First-principles data

We ran r2SCAN on Ni7Zr2 (C2/m, #12) and found that its single-crystal elastic constant C46 is 13.8 GPa.

We ran r²SCAN+U on CrAsO4 (Cmmm) and found that its single-crystal elastic constant C44 is 105 GPa, its single-crystal elastic constant C55 is 228 GPa and its single-crystal elastic constant C66 is 56.0 GPa.

We ran r²SCAN+U on Co2As2O7 (Cm) and found that its single-crystal elastic constant C46 is -13.0 GPa.

We ran r²SCAN+rVV10 on magnesium telluride (F-43m, #216) and found that its single-crystal elastic constant C11 is 48.8 GPa, its single-crystal elastic constant C12 is 33.3 GPa and its single-crystal elastic constant C44 is 18.8 GPa.

When Sc2RuPt (P4/mmm) is calculated with r2SCAN, the single-crystal elastic constant C11 is 271 GPa, the single-crystal elastic constant C12 is 102 GPa, the single-crystal elastic constant C13 is 95.0 GPa, the single-crystal elastic constant C33 is 275 GPa, the single-crystal elastic constant C44 is 62.6 GPa and the single-crystal elastic constant C66 is 69.1 GPa.

When TaZrC (Pmmn, #59) is calculated with r2SCAN, the single-crystal elastic constant C44 is 56.3 GPa, the single-crystal elastic constant C55 is 67.0 GPa and the single-crystal elastic constant C66 is 116 GPa.

We ran r²SCAN+rVV10 on YSr5Te6 (C2/m, #12) and found that its single-crystal elastic constant C11 is 73.0 GPa, its single-crystal elastic constant C12 is 20.2 GPa, its single-crystal elastic constant C13 is 29.6 GPa, its single-crystal elastic constant C22 is 73.7 GPa, its single-crystal elastic constant C23 is 29.7 GPa and its single-crystal elastic constant C33 is 63.5 GPa.

We ran r2SCAN on Cu2Pd2Sr3Ge4 (Immm, #71) and found that its single-crystal elastic constant C44 is 37.0 GPa, its single-crystal elastic constant C55 is 36.9 GPa and its single-crystal elastic constant C66 is 27.5 GPa.